Computed values

PBEsol+DMFT gives the (010) surface plane of Zr₆FeCo₅ (space group #65) (6.7 Å film) a γel of 36.71 mJ/(mol K²).
r2SCAN meta-GGA gives BaNiRhGe₂ (space group #119) an energy above the hull (EAH) of 60 meV/atom, an atomisation energy per atom of 4.59 eV/atom, a DOS(EF) of 0.62 per eV per atom, a γ_band of 7.35 mJ/(mol K²) and a theoretical density of 7.05 g/cm^3.
r2SCAN meta-GGA gives Hf₄CuIn (space group #123) an energy above the hull (EAH) of 3 meV/atom, an atomisation energy per atom of 5.48 eV/atom, a DOS(EF) of 0.63 per eV per atom, a γ_band of 8.88 mJ/(mol K²), a theoretical density of 12.15 g/cm^3 and a formation energy E_f calculated with spin–orbit coupling (SOC) of -0.191 eV/atom.
r2SCAN, harmonic predicts that CaWN₃ (space group #12) has an ω_upper/ω_lower of the lowest phonon gap (r2SCAN, 1 if none) of 1.15, a zero-point energy (r2SCAN) of 75.1 meV/atom and a r2SCAN vibrational entropy at 298 K of 97.0 J/(mol K).